Calculated properties

Q: What does r²SCAN give for Hf3Cu2Au [P4mm]?
A: The interstitial electron count per f.u. is 0.27.

Task: estimate the r²SCAN result for Sc12Cu6Ga [Im-3, No. 204].
Answer: interstitial electron count per f.u. 1.04

Q: What does r²SCAN give for Y8C3O2 [C2/m]?
A: The interstitial electron count per f.u. is 1.83.

Task: estimate the r²SCAN result for Ba12MgAg5 [Immm, No. 71].
Answer: interstitial electron count per f.u. 0.44

Task: estimate the r²SCAN result for Ca9In4 [I4/m, No. 87].
Answer: interstitial electron count per f.u. 0.30

Task: estimate the r²SCAN result for ScZrPd [P4mm, No. 99].
Answer: interstitial electron count per f.u. 0.09

Task: estimate the r²SCAN result for CaY2Si2 [P4/mbm, No. 127].
Answer: interstitial electron count per f.u. 0.28

Task: estimate the r²SCAN result for Ba5Sr3 [Pmm2, No. 25].
Answer: interstitial electron count per f.u. 0.54

Q: What does r²SCAN give for Y6Ni2N [P21/c, No. 14]?
A: The interstitial electron count per f.u. is 0.38.

Q: What does r²SCAN give for Zr8Cu [I4/mmm, No. 139]?
A: The interstitial electron count per f.u. is 0.06.

Task: estimate the r²SCAN result for Hf4Zn [I4/mmm, No. 139].
Answer: interstitial electron count per f.u. 0.23

Task: estimate the r²SCAN result for Ca6Ge2O [P21/c, No. 14].
Answer: interstitial electron count per f.u. 0.98

Task: estimate the r²SCAN result for CaLa2MgFe [P4/mmm, No. 123].
Answer: interstitial electron count per f.u. 0.21

Task: estimate the r2SCAN+rVV10 result for BaN [Cmmm].
Answer: interstitial electron count per f.u. 0.05

Task: estimate the r²SCAN result for La6Zn2C [P21/c, No. 14].
Answer: interstitial electron count per f.u. 0.22

Q: What does r²SCAN give for Y3Ni6Al2 [Im-3m, No. 229]?
A: The interstitial electron count per f.u. is 0.10.

Task: estimate the r²SCAN result for Sc6CO2N2 [C2/m, No. 12].
Answer: interstitial electron count per f.u. 0.63

Task: estimate the r²SCAN result for La3Rh6Sb2 [Im-3m, No. 229].
Answer: interstitial electron count per f.u. 0.05